DFT results

We ran TPSS on indium gallium nitride (InGaN₂) (No. 123) and found that its unit cell volume is 45.82 Å³ and its number of formula units Z is 1.
We ran DFT-PBEsol on intermetallic AlPb₃ (No. 221) and found that its unit cell volume is 110.3 Å³, its number of formula units Z is 1 and its volume per atom is 27.58 Å³.
When tungsten molybdenum telluride (WMo₃Te₈) (No. 187) is calculated with rVV10, the unit cell volume is 319.2 Å³ and the number of formula units Z is 1.
When zirconium trichloride (No. 182) is calculated with r²SCAN+rVV10, the unit cell volume is 197.8 Å³ and the number of formula units Z is 2.
When intermetallic Mg₃Au₂Cu (No. 65) is calculated with r²SCAN+rVV10, the unit cell volume (Z = 2) is 198.8 Å³.
We ran DFT-r2SCAN on RhPdCu2 (Fm-3m) and found that its unit cell volume (16 atoms) is 208.3 Å³.
When scandium rhodium copper boride (Sc₂Rh₄Cu₂B) (No. 139) is calculated with SevenNet-0 (machine-learned potential), the unit cell volume is 254.3 Å³ and the number of atoms in the cell is 18.
When chalcopyrite MgSiP2 (I-42d) is calculated with PBE+D3, the unit cell volume (Z = 4) is 326.9 Å³ and the volume per atom is 20.43 Å³.
We ran PET-OMat-S (machine-learned potential) on GeO₄W (No. 166) and found that its unit cell volume (hexagonal axes, 36 atoms) is 1087 Å³.
When Hf2CuGe (P21/m) is calculated with DFT-r2SCAN, the unit cell volume (8 atoms) is 141.1 Å³.
When Mo₃Se₂Te₄ (No. 187) is calculated with r²SCAN+rVV10, the unit cell volume is 222.0 Å³ and the number of atoms in the cell is 9.
We ran DFT-r2SCAN on AsEuGeIr₂ (No. 107) and found that its unit cell volume (10 atoms) is 185.1 Å³.
When Ru4Si3Ge3 (C222) is calculated with DFT-PBEsol, the unit cell volume is 574.4 Å³ and the number of formula units Z is 4.
When BrMgPSe₂ (No. 12) is calculated with DFT-PBEsol, the unit cell volume is 470.6 Å³ and the number of formula units Z is 4.
We ran DFT-r2SCAN on Mg6PtCd2 (P-62m) and found that its unit cell volume is 183.1 Å³, its number of formula units Z is 1 and its volume per atom is 20.34 Å³.
We ran DFT-r2SCAN on KY4Th3As6Te2 (P63/mmc) and found that its unit cell volume is 897.3 Å³ and its number of formula units Z is 2.